As measured, MgGeP2 (sphalerite, F-43m) has a band gap of 2.0 eV. Within HSE06, magnesium germanium phosphide in Pna2₁, no. 33 is found to have a calculated band gap of 2.12 eV.

BaCoRhGe₂ in I4̄m2, no. 119 was studied in HSE06, where its calculated band gap equals 0.00 eV.

Na₂ZnSi₃O₈ in P2₁, no. 4 was studied in HSE06, where its calculated band gap equals 5.92 eV.

CBrN in Pmmn was studied in HISS, where its calculated band gap equals 6.85 eV.

Within HSE06, Ba₂Hf₂Ge₃O₁₂ in I4₁/acd, no. 142 is found to have a calculated band gap of 4.69 eV.

Within HSE06, YMgB₅O₁₀ in P2₁/c, no. 14 is found to have a calculated band gap of 7.96 eV.

ZrMn₂Zn₃ in P4/mmm, no. 123 was studied in TM (remark: not the ground state), where its calculated band gap equals 0.00 eV.

K₂Cu₂AuI₆ in C2/m, no. 12 was studied in r²SCAN+rVV10, where its calculated band gap equals 0.00 eV.

Within HSE06, Ba₂ZnSc(BO₃)₃ in P1̄, no. 2 is found to have a calculated band gap of 6.00 eV.

Mn₄GeSe₈ in R3̄m, no. 166 was studied in HSE06, where its calculated band gap equals 0.00 eV.

manganese(II) hexafluorotitanate in Fm3̄m, no. 225 was studied in HSE06, where its calculated band gap equals 4.00 eV.

Within HSE06, Na3Bi2MnSe6 in P-1 is found to have a calculated band gap of 0.33 eV.

Hf2MnPt9 in P4/mmm (spins alternating (110) planes) was studied in mBEEF, where its calculated band gap equals 0.00 eV.

BaSr₂RuSb₂O₆ in P3m1, no. 156 (+3% equibiaxial strain in (0001)) was studied in OFR2, where its calculated band gap equals 0.00 eV.

Within r2SCAN, Ti₆InAl₅ in Immm, no. 71 is found to have a calculated band gap of 0.00 eV.

Within r²SCANh, Ti₇SnO₁₆ in P1, no. 1 is found to have a calculated band gap of 3.78 eV.

Cd₄Hg₂S₃TeSe₂ in Cm, no. 8 (-3.6% (001) biaxial strain, out-of-plane dimension fixed) was studied in HSE06, where its calculated band gap equals 0.75 eV.

Pt₃B₈S₁₄ in P3̄, no. 147 was studied in HSE06, where its calculated band gap equals 1.86 eV.

The (112̄0) facet of WSiC₂ in R3m, no. 160 (t_film = 4.6 Å) was studied in PBEsol, where its calculated band gap equals 0.00 eV.

Within HSE06, IrP₃O₉ in Cc, no. 9 is found to have a calculated band gap of 4.32 eV.

Within HSE06, LiAgTc2O8 in P-3m1 is found to have a calculated band gap of 3.56 eV.

Pb₄GeTe₅ in R3̄m, no. 166 was studied in r²SCAN0, where its calculated band gap equals 1.73 eV.

Within r2SCAN, IrInGe in Pnma is found to have a calculated band gap of 0.00 eV.

TiAu₄ in I4/m, no. 87 was studied in LDA, where its calculated band gap equals 0.00 eV.